DFT results

WBSe3 [R3m, No. 160]
functional: the study of doping limits (r²SCAN+rVV10, against HSE06's band edges)
p-type doping limit above the VBM: -2.22 eV
E_C − E_F at the n-type doping limit: -0.56 eV

KBiO2 [C2/c, No. 15]
functional: the study of doping limits (r²SCAN, against HSE06's band edges)
p-type doping limit above the VBM: 0.31 eV
E_C − E_F at the n-type doping limit: -0.19 eV

CdZn2O3 [Cmc21]
functional: the study of doping limits (r²SCAN, against HSE06's band edges)
p-type doping limit above the VBM: 0.21 eV
E_C − E_F at the n-type doping limit: -1.657 eV

HoCuO2 [R-3m, No. 166]
functional: the study of doping limits (r²SCAN, against HSE06's band edges)
p-type doping limit above the VBM: -0.02 eV
E_C − E_F at the n-type doping limit: 1.61 eV